Compound; Space group; System; Method; Remark; Result
Fe3 O12 Sr4 Zn1; Im-3m, no. 229; -; r2SCAN+U; metallic, and in good metals electrons carry most of the heat; "B/G 1.70; longitudinal sound velocity 6.79 km s⁻¹; S-wave velocity VS 3.90 km s⁻¹; Debye-averaged speed of sound 4.33 km s⁻¹; Debye temperature (ΘD) 572 K; κL,min 1.6 W/mK"
Cr1 Rh1 Ta1 Ti1; P4mm, no. 99; -; DFT (r2SCAN); -; "imaginary dielectric function ε2 (interband only) at 0.5 eV 85; imaginary dielectric function ε2 (interband only) at 0.75 eV 74; imaginary dielectric function ε2 (interband only) at 1 eV 54; imaginary dielectric function ε2 (interband only) at 1.25 eV 41; imaginary dielectric function ε2 (interband only) at 1.5 eV 35; imaginary dielectric function ε2 (interband only) at 2 eV 33"
tetragonal Co2B (101)/cubic GaP (110); -; -; r2SCAN+rVV10; -; "shortest nearest-neighbor distance across the interface 2.11 Å; interfacial dipole shift -0.167 eV"
RbCdI3·H2O; Cc; -; r2SCAN+rVV10; -; "stiffness coefficient c44 4.9 GPa; stiffness coefficient c55 6.3 GPa; stiffness coefficient c66 5.6 GPa; stiffness coefficient c15 -0.5 GPa; stiffness coefficient c25 0.2 GPa; stiffness coefficient c35 -0.6 GPa"
S3 Sn1 Tl1; P-1, no. 2; -; r2SCAN+rVV10 shifted to the HSE06 gap; -; "calculated optical absorption onset relative to Eg 0.34 eV; lowest photon energy with direct absorption coefficient α_dir ≥ 10 μm⁻¹ 2.92 eV; coefficient of direct absorption for 589 nm light 0.00 per μm; ideal PCE at 0.5 μm absorber thickness (direct transitions only) 12.6 %"
rock-salt InTe (110)/α-MoGe2 (001); -; -; r2SCAN+rVV10; -; "interface separation energy 1.78 J m-2; shortest nearest-neighbor distance across the interface 2.73 Å; work function of InTe minus that of MoGe2 0.10 eV"
Ac2AlVO6; C2/m; -; hybrid DFT (HSE06); -; magnitude of the largest V magnetic moment within atomic spheres 1.50 μB
PdSb2S4; P21/c; electrons; r2SCAN + spin-orbit coupling; The undoped crystal's own electrons and holes change the coefficient by 10 μV/K or more up to 10¹⁹ per cm³ at 900 K, and the second set's often at heavier doping and lower temperature too. Those values hang on the gap, and on giving electrons and holes the same relaxation time. r2SCAN usually makes a gap too narrow. HSE06 gives these bands a gap of 1.40 eV; "S at carrier concentration 1e+18 cm⁻³ and T = 600 K -698 uV/K; S at carrier concentration 1e+19 cm⁻³ and T = 600 K -507 uV/K; S at carrier concentration 1e+20 cm⁻³ and T = 600 K -312 uV/K; S at carrier concentration 1e+21 cm⁻³ and T = 600 K -139 uV/K"
Al1 Ir1 O4; I4_1md, no. 109; -; hybrid DFT (HSE06); -; "magnitude of the largest Ir magnetic moment within atomic spheres 0.74 μB; magnitude of the largest O magnetic moment within atomic spheres 0.12 μB"
film of SiC (110) [F-43m] on trigonal BaMg2P2 (0001), coincidence cell 3; -; -; r2SCAN+rVV10 with HSE06 band edges; -; "valence-band edge of SiC above that of BaMg2P2 -0.0744 eV; conduction-band edge of SiC above that of BaMg2P2 0.393 eV"
Ba1 Ca1 O8 S2; P-3m1, no. 164; -; DFT (r2SCAN); -; "Ba 5p orbital occupancy per atom 6.0; Ba 5p-band center vs. VBM (occupied states) -10.29 eV; S 3p orbital occupancy per atom 1.2; S 3p-band center vs. VBM (occupied states) -5.97 eV; O 2p orbital occupancy per atom 5.0; O 2p-band center vs. VBM (occupied states) -2.68 eV"
Fe1 Ge1 Ir1 Rh1; F-43m, no. 216; -; PBEsol+DMFT; -; "largest persistent d-electron local moment in the paramagnet 2.788 μB; largest equal-time local magnetic moment of any d shell 2.928 μB"
LiCeF5; I41/a; -; r2SCAN shifted to the HSE06 gap; -; "lowest photon energy with direct absorption coefficient α_dir ≥ 1 μm⁻¹ 4.52 eV; calculated optical absorption onset relative to Eg 0.01 eV; lowest photon energy with direct absorption coefficient α_dir ≥ 10 μm⁻¹ 4.58 eV; coefficient of direct absorption for 589 nm light 0.00 per μm; ideal PCE at 0.5 μm absorber thickness (direct transitions only) 0.0 %"
N1 O1 V1; P2_1/c, no. 14; -; B1WC; -; calculated Eg (direct) 1.697 eV
Rb2 Sn1 Zn1; Cmcm, no. 63; -; DFT (r2SCAN); -; average electron effective mass 0.83 mₑ
orthorhombic BiSbSe3; Pnma, no. 62; -; r2SCAN+rVV10; -; "Se 4p orbital occupancy per atom 4.5; Se 4p-band center vs. VBM (occupied states) -2.25 eV"
Cl9 Cs3 Hg1 Mn2; R-3m, no. 166; -; r2SCAN+U+rVV10; -; "Néel point 24 K; mean-field estimate of the ordering temperature 72 K; paramagnetic Curie temperature θp -82 K"
YHfRu2; P4/mmm; (001) surface, ending in half a plane of Y over Ru; DFT (r2SCAN); -; isotropic surface stress f (tensile positive) 3.6 N/m
inverse spinel NiGa2O4; P4_122, no. 91; (110) surface, terminated by a half-occupied layer of Ga, with NiGaO4 beneath; r2SCAN+U; -; "energy of occupied surface states above the valence band maximum 0.66 eV; isotropic surface stress f (tensile positive) -0.1 N/m"
Al3 Cu1 Ni6; P2_1/m, no. 11; -; DFT (r2SCAN); -; "nickel 3d density of states at the Fermi energy per eV per nickel atom 0.63; copper 3d density of states at the Fermi energy per eV per copper atom 0.15; aluminum 3p density of states at the Fermi energy per eV per aluminum atom 0.23"
Y6Mg5In; Cmmm; -; DFT (r2SCAN); -; "stiffness coefficient c11 99.8 GPa; stiffness coefficient c12 2.8 GPa; stiffness coefficient c13 39.3 GPa; stiffness coefficient c22 100 GPa; stiffness coefficient c23 37.7 GPa; stiffness coefficient c33 65.4 GPa"
Pd1 Pt1 Ta2; Amm2, no. 38; on the lattice of Zr2PtPd; hybrid DFT (HSE06); -; calculated VBM–CBM gap 0.00 eV
zinc-blende Si0.5Ge0.5; -; H_i–C_Si complex, an ordered alloy; hybrid DFT (HSE06); "C_Si–H_i(-1) can rearrange into a lower defect; C_Si–H_i can rearrange into a lower defect; shallow levels aren't counted"; lowest charge at which the defect is stable -1 e
Ca1 Mg1 P2 Sr1; Cmc2_1, no. 36; hole carriers; r2SCAN + spin-orbit coupling; -; "S at carrier concentration 1e+18 cm⁻³ and T = 900 K 634 uV/K; S at carrier concentration 1e+19 cm⁻³ and T = 900 K 437 uV/K; S at carrier concentration 1e+20 cm⁻³ and T = 900 K 251 uV/K; S at carrier concentration 1e+21 cm⁻³ and T = 900 K 114 uV/K"